Computed values

Compound	Symmetry	Functional	ħω_p [eV]	vF,rms [×10⁵ m/s]	Bulk resistivity × electron mean free path [×10⁻¹⁶ Ω m²]	Minimum plasma frequency [eV]	ħω_p (max) [eV]	Product of resistivity and electron mean free path along the most favourable axis [×10⁻¹⁶ Ω m²]
YPd3Cu8	P3m1	DFT (r2SCAN)	3.92	4.55	15.4	3.35	4.17	13.7